{"compound": "BiPd", "space_group": "P6_3/mmc", "method": "DFT (PBE)", "unit-cell volume (Z = 2) [Å³]": 93.08}
{"compound": "Hf2SSe2Te", "space_group": "P3m1", "method": "BEEF-vdW", "volume of the conventional unit cell [Å³]": 167.6, "number of formula units Z": 1}
{"compound": "Y2Sc4In2PN", "space_group": "I4/mmm", "method": "HSE06 hybrid DFT", "volume of the unit cell [Å³]": 438.2, "number of formula units Z": 2}
{"compound": "Ca2Sn", "space_group": "P-62m", "method": "r2SCAN meta-GGA", "unit cell volume (Z = 3) [Å³]": 291.1, "volume per atom [Å³]": 32.34}